Calculated properties

ZnGaF6 in R-3
functional: r2SCAN meta-GGA
bulk-to-shear modulus ratio: 1.09
compressional wave velocity: 4.42 km/s
transverse sound velocity: 2.84 km/s
average speed of sound: 3.12 km/s
Debye temperature: 409 K
minimal lattice thermal conductivity (k_min): 1.1 W m⁻¹ K⁻¹